Computed values

According to GFN1-xTB (tight binding), ordered In$_{0.25}$Ga$_{0.75}$P$_{0.5}$As$_{0.5}$ in R3m (+3.38% shear strain between [0001] and [1-100]) has a softest optical mode frequency at q = 0 (negative if unstable) of 31.85 cm⁻¹. According to MACE-MPA-0 (machine-learned potential), Al$_{2}$FeMn in P4/mmm (+1% biaxial strain in the (100) plane) has a softest optical mode frequency at q = 0 (negative if unstable) of 178.5 cm⁻¹. At the rVV10 level, Pt$_{2}$ZrSe$_{6}$ in P$\bar{3}$m1 shows a softest optical mode frequency at q = 0 (negative if unstable) of 25.58 cm⁻¹. According to DFT-PBEsol, chalcopyrite magnesium silicon phosphide in I$\bar{4}$2d (+2.25% shear strain between [100] and [001]) has a softest optical mode frequency at q = 0 (negative if unstable) of 114.7 cm⁻¹. According to DFT-PBEsol, Ru2Cu2Zn3Cd in Fmmm has a softest optical mode frequency at q = 0 (negative if unstable) of 62.46 cm⁻¹. At the MACE-MPA-0 (machine-learned potential) level, tin disulfide (SnS$_{2}$) in Pbcn shows a softest optical mode frequency at q = 0 (negative if unstable) of 38.89 cm⁻¹. At the SevenNet-0 (machine-learned potential) level, CaOF in C2/m shows a softest optical mode frequency at q = 0 (negative if unstable) of 130.2 cm⁻¹. At the DFT-r2SCAN level, strontium metatantalate (SrTa$_{2}$O$_{6}$) in C2/m (+3.6% shear strain between [100] and [010]) shows a softest optical mode frequency at q = 0 (negative if unstable) of 104.9 cm⁻¹, a relative permittivity ε$_{r}$ (electronic contribution, averaged over directions) of 3.616 and a static refractive index n(0) averaged over directions of 1.902. At the PET-MAD-S 1.6+D3(BJ) (machine-learned potential) level, ordered Mg$_{0.25}$Cd$_{0.5}$Hg$_{0.25}$Te in P3m1 shows a softest optical mode frequency at q = 0 (negative if unstable) of 21.42 cm⁻¹, a lattice thermal conductivity at 300 K, averaged over x, y and z of 2.114 W m-1 K-1, a lattice thermal conductivity κ$_{⊥}$ (normal to c) at 300 K of 2.333 W m-1 K-1, a phonon thermal conductivity along the c-axis at 300 K of 1.675 W m-1 K-1 and an average lattice thermal conductivity of the isotopically pure crystal at 300 K of 2.144 W m-1 K-1. According to r²SCAN+D4, Cs3TeO4F in P-43m (+3% biaxial strain in the (111) plane) has a softest optical mode frequency at q = 0 (negative if unstable) of 27.70 cm⁻¹, a relative permittivity ε$_{r}$ (electronic contribution, averaged over directions) of 2.425, a static refractive index n(0) averaged over directions of 1.557 and a Δn (n$_{e}$ − n$_{o}$) of 0.002. According to PET-OMat-S (machine-learned potential), AgGa3As2Te2 in P-4m2 has a softest optical mode frequency at q = 0 (negative if unstable) of 30.27 cm⁻¹. According to DFT-PBEsol, lanthanum(III) selenide (La$_{2}$Se$_{3}$) in C2/m has a softest optical mode frequency at q = 0 (negative if unstable) of 51.28 cm⁻¹.